Calculated properties

RPBE run on Y2Al2Si2As (space group R-3m), (01-15)-oriented surface finished: E_ads(N) from RPBE = -0.23 eV
RPBE run on YNiSi (space group Pnma), (101)-oriented surface finished: E_ads(N) from RPBE = -0.80 eV
RPBE run on YNi3Si2 (space group C2/m), (11-3) surface finished: E_ads(N) from RPBE = -0.21 eV